Computed values

With r2SCAN+rVV10, we obtain for InBiTe [Pnma, no. 62] a modulus of rigidity of 15 GPa and an E-modulus of 37 GPa.